DFT results

| Crystal | Symmetry | Functional | Heat of formation [eV per atom] |
|---|---|---|---|
| AlInSr | Pnma | DFT (PBE) | -0.35 |
| In₂ScYN₄ | P4mm | DFT (PBEsol) | -0.89 |
| AlNaSi₂S₆ | P3₂ | r2SCAN meta-GGA | -1.01 |
| Pd₅Mg₃ | Pbam | r2SCAN meta-GGA | -0.63 |
| Cs3Cu2Zn2Te7 | C2/m | r2SCAN+rVV10 | -0.65 |
| HfTi₂ZrN₄ | P4mm | DFT (PBEsol) | -1.87 |
| CsHgCl3 | P3121 | r2SCAN+rVV10 | -1.50 |
| Mg2RuH6 | Fm-3m | r2SCAN meta-GGA | -0.40 |